DFT results

Formula  Symmetry  Functional  Remark  Result
AgW5  Cmmm, no. 65  MACE-MPA-0 (machine-learned potential)  -  lowest zone-center optical phonon frequency (negative if imaginary) 63.66 cm^-1
InTiSbO6  P-31c  r2SCAN shifted to the HSE06 gap  -  direct optical absorption onset E_onset at 1 μm⁻¹ 4.50 eV; theoretical onset energy in excess of the band gap Eg 0.22 eV; direct optical absorption onset E_onset at 10 μm⁻¹ 4.67 eV; 589 nm absorption coefficient due to k-conserving transitions 0.00 per μm; ideal solar cell efficiency η (thickness L = 0.5 μm, direct absorption) 0.0 %
CuSbF7  Imma  DFT (r2SCAN)  -  rms vibrational amplitude of Cu in the a direction at 298 K 0.084 angstrom; r.m.s. amplitude of vibration of copper parallel to the b axis at 298 K 0.121 angstrom; √⟨u_c²⟩ of Cu at 298 K 0.142 angstrom; rms vibrational amplitude of Sb in the a direction at 298 K 0.123 angstrom; r.m.s. amplitude of vibration of antimony parallel to the b axis at 298 K 0.136 angstrom; √⟨u_c²⟩ of Sb at 298 K 0.153 angstrom
Be3O4Zn  I-42m, no. 121  DFT (r2SCAN)  -  vibrational frequency with the highest IR intensity 588 cm^-1; integrated intensity of the strongest infrared absorption band 1887 km/mol; IR intensity summed over all modes 6248 km/mol; largest ωLO among the polar modes 973 cm^-1
Gd3NOTe2  Pnma, no. 62  DFT (r2SCAN)  -  5d orbital population per Gd atom (occupied states) 1.6; mean energy of the filled gadolinium 5d states measured from the valence band edge -2.75 eV; 4f orbital population per Gd atom (occupied states) 7.1; mean energy of the filled gadolinium 4f states measured from the valence band edge -4.35 eV; 2p orbital population per O atom (occupied states) 4.8; mean energy of the filled oxygen 2p states measured from the valence band edge -3.81 eV
AgCuHgS4Si  I-4, no. 82  r2SCAN with spin–orbit coupling  The undoped crystal's own electrons and holes change the coefficient by 10 μV/K or more up to 10¹⁸ per cm³ at 600 K and up to 10¹⁹ at 900 K, and the second set's often at heavier doping and lower temperature too. Those values, of which some even have their sign reversed, hang on the gap, and on giving electrons and holes the same relaxation time. r2SCAN usually makes a gap too narrow. HSE06 gives these bands a gap of 1.45 eV  intrinsic σ/τ along the a axis at 600 K 0.024 ×10¹⁸ per Ω m s; intrinsic σ/τ along the a axis at 900 K 0.33 ×10¹⁸ per Ω m s; ratio of c-axis electrical conductivity to relaxation time at 600 K without doping 0.015 ×10¹⁸ per Ω m s; ratio of c-axis electrical conductivity to relaxation time at 900 K without doping 0.19 ×10¹⁸ per Ω m s
Mo5CrGa2  P-4m2  DFT (r2SCAN)  -  worst-axis resistivity scaling figure of merit ρ0 × λ 17.4 ×10⁻¹⁶ Ω m²; charge-current spin polarization Pj 20 %
lanthanum arsenate (LaAsO4)  I4_1/amd, no. 141  DFT-PBEsol  -  lowest zone-center optical phonon frequency (negative if imaginary) 84.54 cm^-1; average electronic part of the relative permittivity 3.667; n∞ (orientational average) 1.915; ne − no 0.114